Computed values

We ran r²SCAN+rVV10 on CsHgPuSe3 in No. 63 and found that its n(Cs 5p) per atom summed over filled states is 6.0, its band center ε_5p − E_VBM of occupied Cs states is -8.97 eV, its n(Hg 5d) per atom summed over filled states is 9.9, its band center ε_5d − E_VBM of occupied Hg states is -7.60 eV, its n(Pu 6d) per atom summed over filled states is 2.1 and its n(Pu 5f) per atom summed over filled states is 5.4.
We ran r2SCAN meta-GGA on Cs3KTe2O8 in No. 164 and found that its energy separation between the two highest valence bands is 0.00 eV.
When Ti4TaCo in No. 65 is calculated with r²SCAN + SOC, the Co orbital moment for magnetization along the b axis is 0.082 μ_B and the m_orb(Co) for M ∥ a is 0.039 μ_B.
We ran r2SCAN meta-GGA on Ca2InRuO6 in No. 12 and found that its absolute value of the nuclear quadrupole coupling constant of indium is 49.4 MHz, its highest-frequency In NQR line is 7.76 MHz, its Ru-site V_zz is -0.64 ×10²¹ V/m², its η_Q(Ru) is 0.03, its absolute value of the nuclear quadrupole coupling constant of ruthenium is 7.11 MHz and its highest-frequency Ru NQR line is 2.13 MHz.
When a neutral missing O atom in La3BiO3 in No. 12 (site 4i at 0.34 0 0.99, O-rich) is calculated with r2SCAN meta-GGA, the formation energy E_f is 6.5 eV.
When TaNb3Mo3Al in No. 146 (-0.75% biaxial strain in the (11-20) plane) is calculated with r2SCAN meta-GGA, the unit cell dimension c is 8.805 Å, the calculated density is 9.650 g/cm³, the mean nearest-neighbor separation is 2.619 Å, the shortest Mo–neighbor distance in the first coordination shell is 2.538 Å, the longest Mo–X distance (X = first-shell neighbor) is 3.172 Å and the relative change in the (11-20) interplanar spacing is 0.690 %.
When RhIr3Ge4 in No. 6 is calculated with r2SCAN meta-GGA, the Rh 4d projected DOS at the Fermi level (states/eV per Rh atom) is 0.57, the Ir 5d projected DOS at the Fermi level (states/eV per Ir atom) is 0.57, the Ge 4s projected DOS at the Fermi level (states/eV per Ge atom) is 0.056 and the Ge 4p projected DOS at the Fermi level (states/eV per Ge atom) is 0.31.
We ran r2SCAN meta-GGA on Fe2Ge3 in R-3c and found that its interband ε_2 at 3 eV is 21 and its interband ε_2 at 5 eV is 13.
We ran r2SCAN meta-GGA on W2SeS3 in Pnma and found that its shear modulus is 30 GPa and its tensile modulus is 72 GPa.
When Ra3SnO in No. 221 is calculated with r²SCAN+rVV10, the total magnetic moment per atom is 0.0 Bohr magnetons per atom.
We ran r2SCAN meta-GGA on Tl2Mn2InS6 in No. 12 and found that its calculated E_g (insulating spin channel) is 1.06 eV.
When Hf2TaSe6 in No. 12 is calculated with r²SCAN+rVV10 (remark: metallic, and in good metals electrons carry most of the heat), the ratio of bulk to shear moduli (K/G) is 1.78, the longitudinal elastic wave velocity (v_l) is 2.92 km s⁻¹, the shear sound velocity is 1.65 km s⁻¹, the mean sound speed is 1.84 km s⁻¹, the Debye characteristic temperature is 188 K and the κ_min is 0.41 W/m·K.
When Sb10Te3 in No. 166 (on the lattice of Bi10Te3) is calculated with r²SCAN+D3(BJ), the calculated bandgap is 0.0 eV.
We ran r²SCAN+rVV10 on a (105)-oriented Ta2Mo surface in No. 139 and found that its work function φ is 4.4 eV.
When Ba3NpNb2O9 in No. 164 is calculated with r2SCAN meta-GGA, the average volume per atom is 15 Å3/atom.
When Zr2Ir2Al3Ga in No. 8 (+3% biaxial strain in the (010) plane) is calculated with mBEEF, the calculated bandgap is 0.0 eV.